Computed values

crystal  space group  system  functional  remark  result
PdFr2P  Amm2  -  r2SCAN+rVV10  -  sizes of spin moments (with spin-orbit coupling, Pd) 0.15 μB
V2MgCuO6  P1  -  r2SCAN+U  -  calculated band gap 0.3 eV
Ga2Fe2Te5  P-4  -  r2SCAN+rVV10  -  density 5.77 g/cm³; energy above competing phases 24 meV/atom; cohesive energy 3.39 eV/atom; states at Fermi level 0.09 per eV per atom
gamma-pentaniobium trisilicide  -  bismuth-for-silicon substitution (Bi_Si), site fraction 1/12  DFT-HSE06  doubtful: the average over energy may be far from the value at the Fermi level itself, and can even change the other way  density of states within about 0.4 eV of the Fermi level 0.436 states/eV per atom
pyrite-type ruthenium diselenide  -  chlorine-for-selenium substitution (Cl_Se)  DFT-HSE06  -  transition level above valence band (+1/0) 1.11 eV; transition level below conduction band (+1/0) 0.15 eV
Li2H6PtO6  P-3  -1.5% (0001) biaxial strain  r2SCAN+D3(BJ)  -  lowest optical phonon at the zone centre (negative if imaginary) 186.0 cm⁻¹
CdCa3O4  Pmmn  -  DFT-HSE06  -  calculated least direct gap 3.73 eV
LiRb3Se2  Ibam  -  r2SCAN+rVV10  -  energy above hull 64 meV/atom; cohesive energy 2.85 eV/atom; density 3.48 g/cm³
SrZnO2  Pnma  -  DFT-r2SCAN  -  density-of-states mass of the electrons 0.34 mₑ; density-of-states mass of the holes 7.38 mₑ; electrons' least distance to the next band, among the states near their edge 1.27 eV; electron mass in the lightest direction 0.31 mₑ; electron mass in the heaviest direction 0.39 mₑ; distance from the electrons' edge to the other spin's 0.00 eV
MoMnRuAl  F-43m  -  DFT-r2SCAN  -  magnetic moment 0.0 μB per atom
Tc2RbCsO8  R-3m  -  DFT-r2SCAN  -  electron mass (in the ab plane) 6.9 m_e; electron mass (along c) 4.5 m_e
AlCuTeSe  Cc  -  r2SCAN + SOC  -  undoped conductivity over relaxation time (900 K) 0.00053 ×10¹⁸ per Ω m s